{"formula": "BiHg2Ba2K2Sb", "sg": "P-4m2", "xc": "GGA-PBEsol", "cell volume (8 atoms) [Å³]": 277.6, "volume per atom [Å³]": 34.70}
{"formula": "InAgTeS4", "sg": "Imma", "xc": "r2SCAN meta-GGA", "unit-cell volume [Å³]": 663.0, "number of atoms in the cell": 28}
{"formula": "C11H11BrN2O2", "sg": "P2_1", "xc": "r2SCAN+rVV10", "cell volume V (Z = 2) [Å³]": 548.6, "volume per atom [Å³]": 10.16}
{"formula": "AgRuY2C", "sg": "P4/mmm", "xc": "MS-PBEl", "unit-cell volume (Z = 1) [Å³]": 96.91, "volume per atom [Å³]": 19.38}